GGA-PBEsol predicts that NiPt (space group Pmmn, No. 59) (under uniaxial strain of -2% in the [001] direction) has a longest Pt–neighbour distance in the first coordination sphere of 2.723 Å and a ⟨ε⊥⟩ of 0.724 %.